Q: What does r²SCAN+rVV10 with HSE06 band edges give for Pm-3m Ni3Si(100) on I41/amd ThCl4(101) (remark: this method failed a lab check: a barrier's change between two metals on one substrate)?
A: The n-type SBH is 1.36 eV and the p-type SBH is 3.72 eV.

Q: What does r²SCAN give for Ni14ZnSn (P4/mmm)?
A: The tin 5p occupation number per atom is 3.2 and the band center ε_5p − E_F of occupied Sn states is -4.82 eV.

Q: What does MACE-MPA-0 (machine-learned potential) give for Co2CsP2 (I4/mmm, No. 139)?
A: The VRH shear modulus G is 32.02 GPa, the Young's modulus E in the Hill approximation is 81.09 GPa, the C11 is 110.6 GPa, the C12 is 41.18 GPa, the C13 is 39.94 GPa and the C33 is 70.25 GPa.

Q: What does r²SCAN give for AsSc3Te2 (C2/c, No. 15)?
A: The density ρ is 5.40 g/cm3, the energy above the convex hull of competing phases is 60 meV atom⁻¹, the E_coh per atom is 4.67 eV per atom and the total density of states (TDOS) at E_F is 0.59 per eV per atom.

Q: What does r²SCAN give for Rb4KAg3F12 (I4/mmm)?
A: The m_e* (DOS) is 2.8 m_e, the N_c at 300 K is 1.2e+20 cm⁻³, the energy difference from the first conduction band to the next with the same spin is 0.11 eV, the hole effective mass is 2.1 m_e, the effective hole mass for density of states calculations is 4.8 m_e and the 300 K effective density of valence-band states N_V is 2.6e+20 cm⁻³.

Task: estimate the r²SCAN with HSE06 band edges result for interstitial S in chalcopyrite AgGaS2 (I-42d).
Answer: zero-phonon line for electron capture in charge state +1 1.75 eV, Franck–Condon relaxation energy on electron trapping by the +1 charge state 0.21 eV, average phonon energy for electron capture in charge state +1 38 meV, lower bound on the electron–phonon coupling strength (Huang–Rhys S) for electron capture at defect charge +1 5.4, classical barrier for electron capture by multiphonon emission at a center of charge +1 2.88 eV and peak emission energy E_em for electron capture at charge +1 (if radiative) 1.54 eV

Task: estimate the r²SCAN+SOC result for PtSe4 (P2_1/c, No. 14) (remark: The undoped crystal's own electrons and holes change the coefficient by 10 μV/K or more up to 10²¹ per cm³ at 300 K, up to 10²¹ at 600 K and up to 10²¹ at 900 K, and the second set's often at heavier doping and lower temperature too. Those values, of which some even have their sign reversed, hang on the overlap, and on giving electrons and holes the same relaxation time. r2SCAN can close a real gap. HSE06 gives these bands no gap).
Answer: thermoelectric power of the undoped crystal along its lowest-resistivity direction at 300 K -10 μV/K, thermoelectric power of the undoped crystal along its lowest-resistivity direction at 600 K -12 μV/K, thermoelectric power of the undoped crystal along its lowest-resistivity direction at 900 K -11 μV/K, thermoelectric power of the undoped crystal along its second-best conducting axis at 300 K 0 μV/K, thermoelectric power of the undoped crystal along its second-best conducting axis at 600 K 5 μV/K and thermoelectric power of the undoped crystal along its second-best conducting axis at 900 K 19 μV/K

Q: What does r²SCAN give for Ag3P2S8Yb (C2/c, No. 15)?
A: The net magnetization is 0.00 μB per atom.

Q: What does r²SCAN+U give for O8TiV3 (P1, No. 1)?
A: The C45 is 1.7 GPa, the C46 is 5.6 GPa and the C56 is -4.5 GPa.

Task: estimate the r²SCAN+rVV10 shifted to the HSE06 gap result for C15H13Cl3N3NdO (P-1, No. 2) (remark: 4f levels left out).
Answer: direct absorption onset at α = 1 μm⁻¹ 3.55 eV, theoretical E_onset − E_g 0.03 eV, direct absorption onset at α = 10 μm⁻¹ 3.58 eV, direct absorption coefficient at 589 nm 0.00 per μm and limiting efficiency of a 0.5-micrometre-thick solar cell based on the direct absorption spectrum 1.0 %

Task: estimate the r²SCAN result for MnTe6Ti3 (R-3, No. 148).
Answer: mean Bader effective charge Q_B of Mn 0.96 e, mean Bader effective charge Q_B of Ti 1.46 e and mean Bader effective charge Q_B of Te -0.89 e

Q: What does r²SCAN+U give for Sr2TiVO6 (C2/m)?
A: The formation energy is -3.20 eV per atom.